Simulation summary

CsAgSn3 (space group No. 107) / r²SCAN+rVV10 / elongation of the equilibrium crystal shape 1 / flatness of the Wulff polyhedron 1.08 / percentage of total facet area from the dominant form in the equilibrium morphology 39 % / area-weighted mean surface energy from the Wulff construction 0.52 J/m2 / formation energy of a 5 nm nanoparticle -0.053 eV/atom / sphericity of the Wulff shape 0.96
La4Au2O (space group No. 64) / r²SCAN+rVV10 / elongation of the equilibrium crystal shape 1.01 / flatness of the Wulff polyhedron 1.035 / percentage of total facet area from the dominant form in the equilibrium morphology 19 % / area-weighted mean surface energy from the Wulff construction 1.04 J/m2 / formation energy of a 5 nm nanoparticle -1.149 eV/atom / sphericity of the Wulff shape 0.97